DFT results

Task: estimate the HSE06 result for Zr2B (space group C2/m, monoclinic).
Answer: calculated energy gap 0.00 eV

Q: What does r2SCAN+rVV10 shifted to the HSE06 gap give for Cs2Au2PaTe4 (space group C2/m)?
A: The n (λ = 589 nm, E at 18° to a) is 3.10 and the refractive index at 589 nm for light polarized along b is 3.82.

Q: What does r2SCAN give for Mg5Ag4Ge (space group P4/mmm)?
A: The electronic DOS at the Fermi energy is 0.28 per eV per atom.

Task: estimate the r2SCAN+rVV10 result for SnGeSiS6 (space group P-1, triclinic).
Answer: V/N 23.9 Å³ per atom

Q: What does r2SCAN give for Fe3Rh4Ge (space group P4/mmm, tetragonal) (at 8 GPa)?
A: The V/N is 13.0 Å³ per atom.

Q: What does r2SCAN+U shifted to the HSE06 gap give for TlFe3(SO4)2(OH)6 (space group R-3m)?
A: The ordinary index no at 589 nm (E ⊥ c) is 1.92 and the refractive index along the c axis at 589 nm is 1.89.

Q: What does PET-OMat-S (machine-learned potential) give for ε-Ti2N (space group P42/mnm) (-1.5% uniaxial strain along [001])?
A: The strain energy is 3.270 meV per atom and the uniaxial stress (tension positive) is -4.582 GPa.

Q: What does r2SCAN+rVV10 with HSE06 band edges give for Te-site S in sphalerite zinc telluride (at the defect's most favorable μ limit)?
A: The energy of defect formation with the Fermi level at the gap centre is 0.42 eV.

Task: estimate the HSE06 result for O-site N in Sr6SnO8 (space group Fm-3m, cubic) (crystallographic site 24e, x/a = 0.21, y/b = 0, z/c = 0) (remark: further charges may be stable).
Answer: (3+/2+) thermodynamic transition level above the valence band edge 1.27 eV, (3+/2+) thermodynamic transition level below the conduction band edge 2.70 eV, (2+/0) thermodynamic transition level above the valence band edge 1.40 eV, (2+/0) thermodynamic transition level below the conduction band edge 2.56 eV, (0/-) thermodynamic transition level above the valence band edge 2.58 eV and (0/-) thermodynamic transition level below the conduction band edge 1.38 eV

Q: What does r2SCAN give for K4U5O15(TeO3)2 (space group P-1)?
A: The mh* (2° from a) is 3.4 m₀, the mh* (10° from b*) is 4.1 m₀ and the mh* (⊥ ab plane) is 50 m₀.

Q: What does r2SCAN with HSE06 band edges give for Al-site Mg in Ca2Al2Hf2O9 (space group Pbcn, orthorhombic)?
A: The number of unpaired electrons per defect of charge +2 is 1, the number of unpaired electrons per defect of charge 0 is 1 and the number of unpaired electrons per defect of charge -1 is 0.00.

Q: What does r2SCAN give for Ta2NbIn (space group P4/mmm)?
A: The occupation n_5d per Ta atom is 3.9, the mean energy of the filled tantalum 5d states measured from the Fermi level is -2.05 eV, the occupation n_4d per Nb atom is 4.4, the mean energy of the filled niobium 4d states measured from the Fermi level is -2.06 eV, the occupation n_5s per In atom is 1.0 and the mean energy of the filled indium 5s states measured from the Fermi level is -6.60 eV.

Task: estimate the r2SCAN result for Hg2Pt3O8 (space group R-3m).
Answer: energy above the ground-state hull 0.0 meV per atom, cohesive energy 3.70 eV atom⁻¹, density 10.63 g/cm3 and formation energy per atom including spin-orbit coupling -0.587 eV atom⁻¹

Task: estimate the r2SCAN+rVV10 result for rhenium dioxide trifluoride (space group P21/c, monoclinic).
Answer: elastic stiffness C46 1.9 GPa

Task: estimate the r2SCAN+U result for Ba2FeO4 (space group Pnma, orthorhombic) (remark: has imaginary modes).
Answer: softest phonon mode frequency (negative if unstable) -25 cm⁻¹, ω_max 744 cm⁻¹ and frequency of the highest longitudinal optical (LO) mode at the Γ point 729 cm⁻¹

Q: What does PBEsol give for germanium(IV) sulfide (space group I-42d, tetragonal) (at 4 GPa)?
A: The lowest optical-branch frequency at the BZ center (negative for an imaginary mode) is 101.5 cm⁻¹, the orientation-averaged phonon thermal conductivity at 300 K is 4.575 W m⁻¹ K⁻¹, the phonon thermal conductivity κph in the plane normal to c at 300 K is 3.547 W m⁻¹ K⁻¹, the lattice thermal conductivity κL along c at 300 K is 6.630 W m⁻¹ K⁻¹ and the mean κ_lat of the monoisotopic crystal at T = 300 K is 4.720 W m⁻¹ K⁻¹.